## As₂K₃Te₄ in P2₁/c
GLLB-SC results
calculated E_g,dir − E_g (GLLB-SC): 0.09 eV